## CaAl4As4Se (space group R3m)
PET-OMat-S (machine-learned potential) results
unit cell volume (hexagonal axes, Z = 3): 763.7 Å³

## PbSiAs2 (space group P3m1)
DFT-PBEsol results
volume of the conventional unit cell: 107.2 Å³
number of formula units Z: 1
volume per atom: 26.79 Å³